DFT results

Crystal & Symmetry & Theory & Result \\
\hline
Mn3O14P4Sr & P2_1/c, #14 & HSE06 & sizes of the largest moments within atomic spheres (Mn) 4.29 μB \\
VNi2Ga on InGaAs2 (001) & - & r2SCAN & interface energy 0.38 J/m² \\
B2Co5Sc2Ta & P4/mbm, #127 & r2SCAN & mean Bader basin volume (Sc) 9.6 Å³; mean Bader basin volume (Ta) 14.4 Å³; mean Bader basin volume (Co) 13.2 Å³; mean Bader basin volume (B) 8.8 Å³ \\
K2CeI4Br2 & C2/m & r²SCAN+rVV10 & band centre from the valence band top (filled shells, I 5p) -1.23 eV; electrons per atom (filled shells, Br 4p) 5.4; band centre from the valence band top (filled shells, Br 4p) -1.85 eV \\